Computed values

compound; theory; remark; result
Pmmn CuTe(001) grown on P2₁2₁2₁ Rb₂S₅(001); r²SCAN+rVV10; this method failed a lab check: work of separation; work of separation 0.256 J m-2
R3̄m Bi₂Se₃(0001) grown on P3̄m1 Li₂CeN₂(0001); r²SCAN+rVV10; -; "work of separation 0.48 J m-2; closest atomic contact across the interface 2.53 Å"
F4̄3m InSb(110) grown on I4/mmm Rb₂CaH₄(001); r²SCAN+rVV10; -; "work of separation 0.165 J m-2; closest atomic contact across the interface 3.61 Å; interfacial dipole energy 0.594 eV"
I4/mcm Ta₂Ni(101) grown on Pnma CaH₂(011); r²SCAN+rVV10; this method failed a lab check: work of separation; work of separation 2.27 J m-2
P63/mmc Hf3Al3C5(0001) on Fm-3m Pt(111); r²SCAN+rVV10; -; "work of separation 4.98 J m-2; closest atomic contact across the interface 2.37 Å; work function of Hf₃Al₃C₅ minus that of Pt -1.87 eV"
R3̄m AgScO₂(0001) grown on R3̄m NaErS₂(101̄4); r²SCAN+rVV10; -; "work of separation 1.27 J m-2; closest atomic contact across the interface 2.33 Å; interfacial dipole energy -0.21 eV"
C2/m Ga₂O₃(100) grown on Fm3̄m PbS(100); r²SCAN+rVV10; -; "work of separation 0.54 J m-2; closest atomic contact across the interface 2.82 Å; interfacial dipole energy 0.74 eV"
Fd3̄m NdMg₂(100) grown on Cmmm Ta₅B₆(111); r²SCAN+rVV10; -; "work of separation 2.72 J m-2; closest atomic contact across the interface 2.39 Å; work function of NdMg₂ minus that of Ta₅B₆ -1.38 eV"
Fm3̄m TiN(100) grown on Fm3̄m Ar(100); r²SCAN+rVV10; this method failed a lab check: work of separation; work of separation 0.180 J m-2
Fm3̄m CaS(100) grown on Fm3̄m Mg₂Sn(111); r²SCAN+rVV10; -; "work of separation 0.775 J m-2; closest atomic contact across the interface 2.55 Å; interfacial dipole energy -0.890 eV"
Pnnm RuAs₂(101) grown on Fmmm Rb₂P₃(011); r²SCAN+rVV10; -; "work of separation 1.01 J m-2; closest atomic contact across the interface 2.40 Å; interfacial dipole energy 2.77 eV"
R3̄m PdCoO₂(0001) grown on I4̄2m Ag₂ZnSnS₄(103); r²SCAN+rVV10; this method failed a lab check: work of separation; work of separation 2.66 J m-2